Computed values

[r²SCAN+rVV10] Cd2O(OH)2 (space group P-3m1): volume = 10.9 Å3/atom
[r²SCAN+rVV10] Cu₁₅Si₄(100) deposited on LaZn₅(112̄1): work of separation = 2.64 J/m2, shortest distance across the interface = 2.30 Å, contact potential difference Φ(film) − Φ(substrate) = 0.96 eV
[r²SCAN] intermetallic Y₆Rh₅Ga (space group No. 71): yttrium 4d occupation number per atom = 2.0, normalized first moment of the occupied Y 4d projected density of states about EF = -2.41 eV, rhodium 4d occupation number per atom = 8.4, normalized first moment of the occupied Rh 4d projected density of states about EF = -2.40 eV, gallium 4s occupation number per atom = 1.2, normalized first moment of the occupied Ga 4s projected density of states about EF = -6.54 eV
[r²SCAN] AlSnSbO6 (space group P-31c): energy separation between the two highest valence bands = 0.00 eV
[r²SCAN] MgCN2 (space group R-3m): relative change in cell parameter a (%) for a relative volume change of 1% = 0.45, linear strain along c (%) per 1% increase in volume = 0.11
[r²SCAN+rVV10] potassium cadmium antimonide KCd₄Sb₃ (space group No. 166): absorptive part of the interband relative permittivity at 3 eV = 18, absorptive part of the interband relative permittivity at 5 eV = 6.4
[r²SCAN] lanthanum aluminum titanium sulfide La₃AlTiS₇ (space group No. 173), point defect V_Ti (q = 0), Ti-rich: unrelaxed E_form = 2.04 eV, Δμ_tot = -4 μB
[r²SCAN] Mn₆Si₂B (space group No. 189): real part of the relative permittivity at 633 nm = 0.81, imaginary permittivity ε″ at 633 nm = 20
[r²SCAN] intermetallic Ti₂Zn₂GaAl (space group No. 187): absorptive part of the interband relative permittivity at 3 eV = 14, absorptive part of the interband relative permittivity at 5 eV = 21
[r²SCAN+rVV10] strontium selenide Sr₂Se₃ (space group No. 15): shear modulus = 20.9 GPa, modulus of elasticity in tension = 53.8 GPa, Poisson's ratio σ = 0.29, volumetric mass density = 4.86 g/cm3, bulk modulus = 41.6 GPa, universal elastic anisotropy index = 1.5
[LDA] tin molybdenum telluride SnMoTe₄ (space group No. 59): density of states N(E) averaged over approximately EF ± 0.4 eV = 0.618 states/eV per atom
[HSE06] KMgVO4 (space group R-3): calculated electronic band gap = 5.44 eV
[r²SCAN+rVV10 shifted to the HSE06 gap] rubidium protactinium tin sulfide Rb₃PaSn₂S₆ (space group No. 12): n(589 nm, E ⊥ ab) = 2.36, b-axis refractive index at 589 nm = 2.79, index of refraction for a-polarized light (589 nm) = 2.80
[r²SCAN+U] CuNi2SbO6 (space group P1): magnitude of ms(Cu) with SOC = 0.72 μB
[r²SCAN+rVV10] yttrium indium titanium selenide Y₃In₃TiSe₈ (space group No. 166): unscreened plasma frequency = 0.55 eV, Fermi velocity vF (rms) = 2.28 ×10⁵ m/s, ρ0λ product = 432 ×10⁻¹⁶ Ω m², plasma frequency along the direction where it is lowest = 0.53 eV, largest intraband plasma frequency = 0.59 eV, ρλ along the most favorable axis = 420 ×10⁻¹⁶ Ω m²
[r²SCAN+rVV10] KAlSb4 (space group Pnma): volume = 32.8 Å3/atom
[r²SCAN+rVV10] CsSb₂S₄ (space group No. 2), absolute temperature 300 K: upper cut-off frequency enclosing 50% of the integrated spectral thermal conductivity κ(ω) for 100 nm grains = 30 cm⁻¹, upper cut-off frequency enclosing 90% of the integrated spectral thermal conductivity κ(ω) for 100 nm grains = 112 cm⁻¹
[r²SCAN] intermetallic BaNiPdGa (space group No. 160): absorptive part of the interband relative permittivity at 0.5 eV = 74, absorptive part of the interband relative permittivity at 0.75 eV = 29, absorptive part of the interband relative permittivity at 1 eV = 14, absorptive part of the interband relative permittivity at 1.25 eV = 13, absorptive part of the interband relative permittivity at 1.5 eV = 14, absorptive part of the interband relative permittivity at 2 eV = 11
[LDA] lanthanum bismuth arsenide La₂BiAs (space group No. 123), P = 2 GPa: density of states N(E) averaged over approximately EF ± 0.2 eV = 0.114 states/eV per atom
[r²SCAN+rVV10] amorphous Ge₂₆Te₃₆Se₃₈ (at.%) (remark: a learned potential made the glass; this method failed its lab check; its conductivities tend to be low): Allen–Feldman thermal conductivity κAF at T = 100 K = 0.117 W m-1 K-1, Allen–Feldman thermal conductivity κAF at T = 150 K = 0.123 W m-1 K-1, Allen–Feldman thermal conductivity κAF at T = 200 K = 0.125 W m-1 K-1, Allen–Feldman thermal conductivity κAF at T = 250 K = 0.126 W m-1 K-1, Allen–Feldman thermal conductivity κAF at T = 400 K = 0.127 W m-1 K-1, Allen–Feldman thermal conductivity κAF at T = 500 K = 0.128 W m-1 K-1
[HSE06 + spin-orbit coupling] marcasite-type osmium ditelluride, electrons: Seebeck coefficient at 600 K and a carrier concentration of 1e+18 cm⁻³ = -538 uV/K, Seebeck coefficient at 600 K and a carrier concentration of 1e+19 cm⁻³ = -342 uV/K, Seebeck coefficient at 600 K and a carrier concentration of 1e+20 cm⁻³ = -163 uV/K, Seebeck coefficient at 600 K and a carrier concentration of 1e+21 cm⁻³ = -80 uV/K
[r²SCAN+U+rVV10] rubidium manganese ruthenium chloride RbMnRuCl₆ (space group No. 149): energy above the ground-state hull = 46 meV/atom, volumetric mass density = 2.98 g/cm3
[r²SCAN] SiPN3 (space group Cc): silicon phonon band centre = 547 cm⁻¹, phosphorus phonon band centre = 579 cm⁻¹, nitrogen phonon band centre = 679 cm⁻¹
[r²SCAN] sodium silver copper fluoride Na₃Ag₃CuF₈ (space group No. 12): VB effective density of states at 300 K = 6.6e+20 per cm³, E(VB) − E(VB−1) in the spin channel of the valence-band maximum = 0.14 eV, splitting between the highest spin-up and highest spin-down valence states = 0.20 eV
[PBEsol] intermetallic TiVMoPt (space group No. 216): softest optical mode frequency at q = 0 (negative if unstable) = 159.3 cm⁻¹, electron-phonon interaction constant lambda = 0.561, electron mean free path at 300 K = 2.331 nm
[r²SCAN] intermetallic CaPd₄In (space group No. 216): real part of the relative permittivity at 633 nm = -8.2, imaginary permittivity ε″ at 633 nm = 19
[r²SCAN] intermetallic SrPdGa₁₁ (space group No. 12): ⟨V_Bader⟩(Sr) = 19.7 Å^3, ⟨V_Bader⟩(Pd) = 19.0 Å^3, ⟨V_Bader⟩(Ga) = 18.7 Å^3
[r²SCAN+rVV10] cesium copper mercury chloride Cs₂Cu₂HgCl₆ (space group No. 12): energy above the ground-state hull = 32 meV/atom, cohesive energy per atom = 3.01 eV atom⁻¹, volumetric mass density = 4.40 g/cm3, formation energy E_f calculated with spin–orbit coupling (SOC) = -1.332 eV atom⁻¹
[r²SCAN] scandium iron carbide Sc₂Fe₂C₃ (space group No. 12): scandium 3d occupation number per atom = 1.8, iron 3d occupation number per atom = 6.6, normalized first moment of the occupied Fe 3d projected density of states about EF = -3.05 eV, carbon 2p occupation number per atom = 3.4, normalized first moment of the occupied C 2p projected density of states about EF = -3.92 eV
[r²SCAN] Zr4InSiC2 (space group P-6m2): zirconium 4d occupation number per atom = 2.9, normalized first moment of the occupied Zr 4d projected density of states about EF = -2.61 eV, indium 5s occupation number per atom = 1.2, normalized first moment of the occupied In 5s projected density of states about EF = -5.25 eV, indium 5p occupation number per atom = 2.2, normalized first moment of the occupied In 5p projected density of states about EF = -2.27 eV
[HSE06] ordered Sr₀.₅Ca₀.₅O (space group No. 166): calculated min. direct gap = 5.191 eV
[r²SCAN] intermetallic VMnGa (space group No. 194): calculated electronic band gap = 0.00 eV